Crystal & Space group & Functional & Result \\
\hline
Cu$_3$MgFe$_2$O$_8$ & R-3m & r2SCAN meta-GGA & magnetic Curie temperature 746 K; magnetic transition temperature (MFA) 873 K; T$_{CW}$ 873 K; magnon bandwidth 223 meV \\
AcRhRuO$_6$ & P312 & r2SCAN meta-GGA & magnetic Curie temperature 126 K; magnetic transition temperature (MFA) 212 K \\
Li$_2$Mn$_3$CrO$_8$ & C2/m & r2SCAN+U & magnetic Curie temperature 58 K; magnetic transition temperature (MFA) 140 K; T$_{CW}$ 36 K; magnon bandwidth 39 meV; spin-wave stiffness constant D 20 meV Å²; exchange stiffness A 0.39 pJ/m \\
YMnCrO6 & P-31c & r2SCAN+U & magnetic Curie temperature 144 K; magnetic transition temperature (MFA) 219 K; T$_{CW}$ 121 K; magnon bandwidth 143 meV; spin-wave stiffness constant D 109 meV Å²; exchange stiffness A 1.7 pJ/m \\
CaLaMnCrO$_6$ & Pc & r2SCAN meta-GGA & magnetic Curie temperature 215 K; magnetic transition temperature (MFA) 305 K; T$_{CW}$ -345 K; magnon bandwidth 61 meV \\
AgZnNiF$_6$ & C2/c & r2SCAN+U & magnetic Curie temperature 68 K; magnetic transition temperature (MFA) 152 K; T$_{CW}$ -132 K; magnon bandwidth 86 meV; spin-wave stiffness constant D 135 meV Å²; exchange stiffness A 0.48 pJ/m \\
TiICl2 & P-1 & r2SCAN+U+rVV10 & magnetic Curie temperature 6.6 K; magnetic transition temperature (MFA) 30 K; T$_{CW}$ 30 K; magnon bandwidth 29 meV; spin-wave stiffness constant D 12 meV Å²; exchange stiffness A 0.04 pJ/m \\
Ba$_3$AgPdO$_6$ & R-3c & r2SCAN meta-GGA & magnetic Curie temperature 42 K; magnetic transition temperature (MFA) 98 K; T$_{CW}$ 98 K; magnon bandwidth 106 meV \\